Computed values

According to r2SCAN meta-GGA, ferroelectric lithium metaniobate in #161 has an electron polaron level below the CBM of 0.99 eV, a self-trapping energy of the electron polaron of 0.37 eV and a self-trapping energy EST of an electron polaron on a metal or metalloid atom of 0.37 eV. According to r2SCAN meta-GGA, tetragonal zircon bismuth vanadium tetraoxide has an electron polaron level below the CBM of 1.04 eV and a self-trapping energy of the electron polaron of 0.47 eV. According to r2SCAN meta-GGA, La2Zr2O7 in Fd-3m has an electron polaron level below the CBM of 2.16 eV, a self-trapping energy of the electron polaron of 0.85 eV and a depth of the self-trapped electron level on Zr of 2.16 eV. At the r2SCAN+rVV10 level, tetragonal dizinc titanate shows an electron polaron level below the CBM of 1.05 eV, a self-trapping energy of the electron polaron of 0.31 eV and a depth of the self-trapped electron level on Ti of 1.05 eV. At the r2SCAN meta-GGA level, La2W2O9 in P-1 shows an electron polaron level below the CBM of 1.48 eV and a self-trapping energy of the electron polaron of 0.61 eV.